When tetragonal thulium chromium oxide Tm₂Cr₂O₇ (I4₁/a) is calculated with r2SCAN+U, the unit-cell volume (Z = 4) is 477.4 Å³.

We ran GGA-PBE on trigonal CdGeNBi (P3m1) and found that its unit cell volume (Z = 1) is 96.29 Å³ and its volume per atom is 24.07 Å³.

When Nb8V (C2/m) is calculated with GFN1-xTB (tight binding), the unit cell volume is 321.0 Å³ and the number of atoms in the cell is 18.

We ran DFT-LDA on α-MnTe and found that its unit cell volume is 85.89 Å³ and its number of atoms in the cell is 4.

When monoclinic cesium copper oxide CsCuO (P2₁/c) is calculated with r2SCAN+U, the unit cell volume is 1167 Å³ and the number of atoms in the cell is 48.

When monoclinic PtMoSe₂Te₂ (Pm) is calculated with r2SCAN+rVV10, the cell volume V is 144.1 Å³ and the number of formula units Z is 1.

We ran DFT-LDA on rhombohedral yttrium indium oxide YInO₃ (R32) and found that its conventional cell volume (hexagonal axes, 30 atoms) is 398.0 Å³.

When rhombohedral AlMgZnSbO₆ (R3) is calculated with r²SCAN, the cell volume (hexagonal axes) is 301.1 Å³ and the number of atoms in the cell is 30.